First-principles data

Compound, Space group, Case, Functional, Result
Mg3NiO4, Pm-3m, temperature: 300, "Boltzmann equation in PET-OMat, on a structure that the potential relaxed and DFT didn't", "average fractional linewidth Γ/ω at T = 300 K from the phonon BTE with an ML potential 1.20 %; off-diagonal fraction κOD/κL at 300 K (phonon Boltzmann transport, MLFF) 2.00 %; Γ_4ph/Γ_total of heat-carrying modes (300 K, BTE, ML potential) 7.0 %; MLIP-BTE mean free path Λ50 at 50% thermal conductivity accumulation at 300 K 94.6 nm"
KPbSb, Pnma, temperature: 300, "Boltzmann equation in PET-MAD, on a structure that the potential relaxed and DFT didn't", average fractional linewidth Γ/ω at T = 300 K from the phonon BTE with an ML potential 9.58 %